According to vdW-DF2, SnGe5Si2 [Amm2, orthorhombic] has a unit cell volume of 425.7 Å³ and a number of formula units Z of 2.
At the r2SCAN level, Mg2Zn3S2Se3 [R3m, rhombohedral] shows a cell volume V (hexagonal axes, 30 atoms) of 681.9 Å³.
According to PBE, LaFeS3 (lanthanum iron sulfide) [Pm-3m, cubic] has a volume of the unit cell (Z = 1) of 96.60 Å³.
According to r2SCAN, RbNiBr3 [P63/mmc] has a unit-cell volume of 293.2 Å³, a number of atoms in the cell of 10 and a volume per atom of 29.32 Å³.
At the PBE level, vacancy-ordered double perovskite rubidium hexabromostannate shows a unit cell volume (36 atoms) of 1331 Å³.
According to PBE+U, KMnSe2O8 [P-1, triclinic] has a conventional cell volume of 191.8 Å³, a number of formula units Z of 1 and a volume per atom of 15.98 Å³.
According to optB86b-vdW, InYO2 (indium yttrium oxide) [R-3m, rhombohedral] has a unit cell volume (hexagonal axes) of 202.1 Å³, a number of formula units Z of 3 and a volume per atom of 16.84 Å³.
According to r2SCAN, AgMg2AlS4 (silver magnesium aluminum sulfide) [I-42m, tetragonal] has a cell volume V of 350.2 Å³, a number of formula units Z of 2 and a volume per atom of 21.89 Å³.
At the PET-OMat-S (machine-learned potential) level, γ-triphosphorus pentanitride shows a unit cell volume of 154.8 Å³ and a number of formula units Z of 2.
At the HSE12+SOC level, the Ca-Au-Mg compound CaAuMg3 [I4mm, tetragonal] shows a unit cell volume of 250.4 Å³ and a number of formula units Z of 2.
According to r2SCAN, half-Heusler ScNiBi [F-43m] has a cell volume V of 240.2 Å³, a number of formula units Z of 4 and a volume per atom of 20.02 Å³.
According to r2SCAN+rVV10, K2LaPaSe4 [P2/m] has a cell volume V of 245.0 Å³, a number of formula units Z of 1 and a volume per atom of 30.62 Å³.
At the rev-vdW-DF2 level, NaSnN (sodium tin nitride) [P63mc, hexagonal] shows a conventional cell volume (6 atoms) of 106.1 Å³ and a volume per atom of 17.69 Å³.
According to r2SCAN, the La-Rh-Al compound LaRh4Al6 [P-6m2, hexagonal] has a volume of the unit cell of 181.2 Å³, a number of formula units Z of 1 and a volume per atom of 16.47 Å³.
According to MACE-MPA-0 (machine-learned potential), Ba3MgO4 (barium magnesium oxide) [Cmmm, orthorhombic] has a unit cell volume of 311.8 Å³, a number of atoms in the cell of 16 and a volume per atom of 19.49 Å³.
According to r2SCAN, zinc germanium arsenide [Pna21, orthorhombic] has a cell volume V (16 atoms) of 360.6 Å³.